First-principles data

Compound; Theory; Remark; Result
hexagonal C(0001)/CaCu5-type ThIr5(0001) junction; r2SCAN+rVV10; -; "work of separation 1.34 J m-2; shortest film–substrate distance 2.20 angstrom"
Ni(001)–X1 oxyorthosilicate-structured La2SiO5(100) interface; r2SCAN+rVV10; this method failed a lab check: a work of adhesion's change between two substrates; "work of separation 1.42 J m-2; work of adhesion (capped at twice the metal surface energy) 1.42 J m-2; Young contact angle θ_Y 121 deg"